When Ge3HfO8 [Cc] is calculated with PBEsol0 (remark: doubtful: it includes the strain energy of another functional's geometry), the relative energy vs. P2 ordering is 7.594 meV/atom.